crystal, symmetry, system, functional, result
Ga₂Fe, "Pmmm, #47", -, PBEsol, polycrystalline longitudinal sound velocity 5.381 km s⁻¹; shear sound speed (polycrystalline) 3.017 km s⁻¹; ΘD (elastic) 407.4 K
MoCrN₂, "P4/mmm, #123", pressure: 9 GPa, SevenNet-0 (machine-learned potential), atomic volume 9.5 Å3/atom